r2SCAN+rVV10 gives AgScSe5Zn3 [C222_1] a volume of the unit cell (40 atoms) of 967.2 Å³ and a volume per atom of 24.18 Å³. DFT (r2SCAN) gives Mo3BN5 [Cm] a volume of the unit cell (144 atoms) of 1614 Å³. DFT-PBE gives Mn3IrP [P-4m2] a volume of the unit cell of 80.11 Å³ and a number of atoms in the cell of 5. DFT (r2SCAN) gives Rh5SiV2 [Pbam] a volume of the unit cell of 213.3 Å³, a number of formula units Z of 2 and a volume per atom of 13.33 Å³.